Calculated properties

| formula | space group | functional | remark | result |
|---|---|---|---|---|
| TaSbO5 | P2/m | MACE-MPA-0 (machine-learned potential) | doubtful | volume of the conventional unit cell (14 atoms) 199.8 Å³ |
| SnZnSrSe4 | Fdd2 | r2SCAN+rVV10 | - | unit cell volume (Z = 32) 6236 Å³ |
| MnBrCl | Pmn2_1 | r2SCAN+U+rVV10 | - | volume of the conventional unit cell 145.5 Å³; number of formula units Z 2; volume per atom 24.25 Å³ |
| Bi2Na6SC4O16 | Fd-3 | MACE-MPA-0 (machine-learned potential) | - | cell volume (Z = 8) 3088 Å³; volume per atom 13.31 Å³ |
| PtLuSi | Fdd2 | DFT-PBEsol | doubtful: it relaxed to a cell whose proportions differ from the given one's by over 8% | unit cell volume 453.2 Å³; number of atoms in the cell 24 |
| SnZn2Ba5 | I4/mcm | DFT-r2SCAN | - | volume of the unit cell 1333 Å³; number of formula units Z 4 |
| V2Ti3CN4 | R3m | PET-MAD-S 1.6 (machine-learned potential) | - | volume of the conventional unit cell (hexagonal axes) 277.9 Å³; number of formula units Z 3 |
| Cd6SSe5 | R3 | SevenNet-l3i5 (machine-learned potential) | - | unit-cell volume (hexagonal axes, Z = 3) 1056 Å³ |
| TiVRu | Cmcm | DFT-r2SCAN | - | volume of the unit cell (12 atoms) 169.0 Å³ |
| GaMg2AgS4 | Pmn2_1 | PET-MAD-S 1.6 (machine-learned potential) | - | cell volume (Z = 2) 355.6 Å³ |
| Nb4CN3 | Pmm2 | PET-OMat-S (machine-learned potential) | - | cell volume V (8 atoms) 90.11 Å³ |
| Na3SbO3 | I-43m | DFT-r2SCAN | - | cell volume V (Z = 8) 847.8 Å³ |